Calculated properties

crystal  space group  system  functional  result
PtPdSe4  C2/m, no. 12  +1.5% biaxial strain in the (100) plane  HSE06+D3(BJ)  calculated bandgap 0.0 eV
La3PSe6  Cmc21  -  HSE06  ε_∞ 6.48; refractive index n 2.55; refractive index anisotropy (Δn) 0.064; reflectance R (hν < E_g) 0.190; electronic polarizability 46.6 Å³ per formula unit